Simulation summary

## Mg4Pt2GaGe [P-4m2]
DFT (r2SCAN) results
redness a* less yellowness b*: 4.0

## LiNiGa2 [P4/mmm]
r2SCAN+rVV10 results
redness a* less yellowness b*: -5.0